{"compound": "RhCu5", "space_group": "P-3m1", "method": "MACE-MPA-0 (machine-learned potential)", "unit cell volume [Å³]": 75.47, "number of atoms in the cell": 6}
{"compound": "Ag2 As1 Li1 Se3 Te1", "space_group": "P1", "method": "PET-OMAD-S (machine-learned potential)", "unit cell volume [Å³]": 195.8, "number of atoms in the cell": 8, "volume per atom [Å³]": 24.47}
{"compound": "Cu2 S7 U3", "space_group": "P6_3", "method": "r²SCAN", "unit cell volume (24 atoms) [Å³]": 475.2}
{"compound": "Si3 Sn1", "space_group": "P-4m2", "method": "PBE", "unit cell volume (4 atoms) [Å³]": 95.63}
{"compound": "Co1 La3 O8 Ti1", "space_group": "Cmcm", "method": "PBE+U", "unit cell volume [Å³]": 764.9, "number of formula units Z": 4}
{"compound": "N3 Ta4", "space_group": "I4/mmm", "method": "PBEsol", "unit cell volume (14 atoms) [Å³]": 162.2}
{"compound": "Ba1 O6 Sr1 Ti1 Zr1", "space_group": "Pmmm", "method": "PBE", "unit cell volume [Å³]": 137.2, "number of formula units Z": 1, "volume per atom [Å³]": 13.72}
{"compound": "Al5 In1 N6", "space_group": "R3", "method": "PBEsol", "unit cell volume (hexagonal axes) [Å³]": 405.4, "number of formula units Z": 3}
{"compound": "Al4 Cu1 Ni1", "space_group": "C2/m", "method": "HSE06", "unit cell volume [Å³]": 167.3, "number of formula units Z": 2, "volume per atom [Å³]": 13.94}
{"compound": "Ag1 Cd6 Pt1", "space_group": "Amm2", "method": "PET-OMat-S (machine-learned potential)", "unit cell volume (16 atoms) [Å³]": 341.9}
{"compound": "CuAu-ordered Ga2PAs", "space_group": "P-4m2", "method": "PET-OMAD-S (machine-learned potential)", "unit cell volume [Å³]": 85.47, "number of formula units Z": 1}
{"compound": "Ba2 Hf1 O6 Zr1", "space_group": "P4/mmm", "method": "MACE-MPA-0 (machine-learned potential)", "unit cell volume (10 atoms) [Å³]": 151.5}